First-principles data

Crystal & Symmetry & Functional & Fermi-level density of states [per eV per atom] \\
\hline
PdPt2Cu & R-3m & r2SCAN meta-GGA & 0.98 \\